Computed values

Cu₃Ni₃Rh in Cm, no. 8 / PBEsol+DMFT / Sommerfeld constant 49.567 mJ/(mol K²)
titanium(II) sulfide (TiS) in P-6m2, no. 187 / PBEsol+DMFT / Sommerfeld constant 0.836 mJ/(mol K²)
Al₄GaZn₃Ba₂ in P-4m2, no. 115 / DFT (r2SCAN) / energy above hull (E_hull) 34 meV per atom / crystal binding energy relative to isolated atoms 2.87 eV atom⁻¹ / density of states at the Fermi level 0.34 per eV per atom / γ_bare 8.1 mJ/(mol K²) / crystallographic density Dx 4.80 g cm⁻³
Hf₀.₅₄Zr₀.₄₆O₂ glass / r²SCAN+rVV10 (remark: a learned potential made the glass) / vibrational entropy (300 K) 2.35 k_B per atom / E_ZPE 67.9 meV per atom
SnRuHf in P-62m, no. 189 / DFT (r2SCAN) / energy above hull (E_hull) 35 meV per atom / crystal binding energy relative to isolated atoms 5.86 eV atom⁻¹ / density of states at the Fermi level 0.30 per eV per atom / γ_bare 2.13 mJ/(mol K²) / crystallographic density Dx 11.98 g cm⁻³ / E_form (SOC) -0.554 eV atom⁻¹
HfSnO4 in I41md / DFT (r2SCAN) / entropy of lattice vibrations at 50 K 7.2 J/(mol K) / entropy of lattice vibrations at 100 K 28.2 J/(mol K) / entropy of lattice vibrations at 200 K 74.4 J/(mol K) / entropy of lattice vibrations at 298 K 115.2 J/(mol K) / entropy of lattice vibrations at 600 K 204.6 J/(mol K) / entropy of lattice vibrations at 1000 K 277.2 J/(mol K)
bismuth tetroxide in P4₂/mnm, no. 136 / DFT (r2SCAN) / energy above hull (E_hull) 96 meV per atom / crystal binding energy relative to isolated atoms 3.66 eV atom⁻¹ / density of states at the Fermi level 0.35 per eV per atom / γ_bare 0.99 ×10⁻⁴ k_B/K per atom / crystallographic density Dx 8.70 g cm⁻³ / E_form (SOC) -0.838 eV atom⁻¹
Ga₅CoV in P4/mmm, no. 123 / DFT (r2SCAN) / energy above hull (E_hull) 77 meV per atom / crystal binding energy relative to isolated atoms 3.54 eV atom⁻¹ / density of states at the Fermi level 0.42 per eV per atom / γ_bare 7.00 mJ/(mol K²) / crystallographic density Dx 7.39 g cm⁻³
AlFe₂B₂ MAB phase, +3.6% uniaxial strain along [100], other dimensions held / PBEsol+DMFT / Sommerfeld constant 34.145 mJ/(mol K²)
Ba3Pt7Au2 in R-3m / DFT (r2SCAN) / energy above hull (E_hull) 0.0 meV per atom / crystal binding energy relative to isolated atoms 5.11 eV atom⁻¹ / density of states at the Fermi level 0.51 per eV per atom / γ_bare 14.5 mJ/(mol K²) / crystallographic density Dx 14.44 g cm⁻³ / E_form (SOC) -0.679 eV atom⁻¹
PtIrW₂ in Cmmm, no. 65 / DFT (PBEsol) / wavenumber of the lowest-lying optical phonon at the Brillouin zone centre (negative if imaginary) 82.74 cm^-1 / αV/3 (300 K) 6.533 10⁻⁶/K / Grüneisen coefficient at a temperature of 300 K 2.511 / heat capacity at 300 K under constant pressure 99.04 J/(mol K) / entropy at 298.15 K 147.24 J/(mol K)
Mn₂CoO₆ in C2/m, no. 12 / r²SCAN+U+rVV10 / entropy of lattice vibrations at 50 K 5.4 J/(mol K) / entropy of lattice vibrations at 100 K 20.7 J/(mol K) / entropy of lattice vibrations at 200 K 67.5 J/(mol K) / entropy of lattice vibrations at 298 K 118.8 J/(mol K) / entropy of lattice vibrations at 600 K 245.7 J/(mol K) / entropy of lattice vibrations at 1000 K 352.8 J/(mol K)
AlCuV₂ in I4/mmm, no. 139 / DFT (r2SCAN) / energy above hull (E_hull) 13 meV per atom / crystal binding energy relative to isolated atoms 4.45 eV atom⁻¹ / density of states at the Fermi level 0.50 per eV per atom / γ_bare 4.72 mJ/(mol K²) / crystallographic density Dx 5.95 g cm⁻³
Co₂NiTe₄ in Fd-3m, no. 227 / DFT (r2SCAN) / energy above hull (E_hull) 0.0 meV per atom / crystal binding energy relative to isolated atoms 3.49 eV atom⁻¹ / density of states at the Fermi level 0.32 per eV per atom / γ_bare 5.25 mJ/(mol K²) / crystallographic density Dx 7.78 g cm⁻³ / E_form (SOC) -0.171 eV atom⁻¹
Pt₂Mo₃Co₃ in Pmm2, no. 25 / PBEsol+DMFT / Sommerfeld constant 30.512 mJ/(mol K²)
LaLuCu2O5 in Cm, +3.6% uniaxial strain along [010] / PBEsol+DMFT / Sommerfeld constant 10.854 mJ/(mol K²)
Zn₂IrCa₂ in C2/m, no. 12 / DFT (r2SCAN) / energy above hull (E_hull) 32 meV per atom / crystal binding energy relative to isolated atoms 3.25 eV atom⁻¹ / density of states at the Fermi level 0.43 per eV per atom / γ_bare 5.05 mJ/(mol K²) / crystallographic density Dx 5.98 g cm⁻³ / E_form (SOC) -0.388 eV atom⁻¹
Rb2SrInSb2 in Ibam / r²SCAN+rVV10 / energy above hull (E_hull) 90 meV per atom / crystal binding energy relative to isolated atoms 2.63 eV atom⁻¹ / density of states at the Fermi level 0.28 per eV per atom / γ_bare 3.96 mJ/(mol K²) / crystallographic density Dx 4.26 g cm⁻³ / E_form (SOC) -0.663 eV atom⁻¹
Zr₄MgTe₈ in C2/m, no. 12 / r²SCAN+rVV10 / energy above hull (E_hull) 4 meV per atom / crystal binding energy relative to isolated atoms 4.58 eV atom⁻¹ / density of states at the Fermi level 0.40 per eV per atom / γ_bare 12.2 mJ/(mol K²) / crystallographic density Dx 6.13 g cm⁻³ / E_form (SOC) -1.052 eV atom⁻¹
Ba2NiSn6 in P-3m1 / DFT (r2SCAN) / energy above hull (E_hull) 40 meV per atom / crystal binding energy relative to isolated atoms 3.61 eV atom⁻¹ / density of states at the Fermi level 0.38 per eV per atom / γ_bare 8.01 mJ/(mol K²) / crystallographic density Dx 6.60 g cm⁻³ / E_form (SOC) -0.471 eV atom⁻¹
RuFe₂ScC in P4/mmm, no. 123 / DFT (r2SCAN) / energy above hull (E_hull) 145 meV per atom / crystal binding energy relative to isolated atoms 5.61 eV atom⁻¹ / density of states at the Fermi level 0.34 per eV per atom / γ_bare 4.05 mJ/(mol K²) / crystallographic density Dx 7.21 g cm⁻³
Sn₄RuMg in I4/mcm, no. 140 / DFT (r2SCAN) / energy above hull (E_hull) 0.0 meV per atom / crystal binding energy relative to isolated atoms 3.68 eV atom⁻¹ / density of states at the Fermi level 0.22 per eV per atom / γ_bare 3.12 mJ/(mol K²) / crystallographic density Dx 7.68 g cm⁻³ / E_form (SOC) -0.172 eV atom⁻¹
LaMgZnGe2 in I-4m2 / DFT (r2SCAN) / energy above hull (E_hull) 26 meV per atom / crystal binding energy relative to isolated atoms 3.55 eV atom⁻¹ / density of states at the Fermi level 0.41 per eV per atom / γ_bare 4.80 mJ/(mol K²) / crystallographic density Dx 5.91 g cm⁻³
PtHfSi in P-62m, no. 189 / DFT (PBEsol) / wavenumber of the lowest-lying optical phonon at the Brillouin zone centre (negative if imaginary) 62.28 cm^-1 / αV/3 (300 K) 8.309 10⁻⁶/K / Grüneisen coefficient at a temperature of 300 K 2.137 / heat capacity at 300 K under constant pressure 69.66 J/(mol K) / entropy at 298.15 K 98.97 J/(mol K)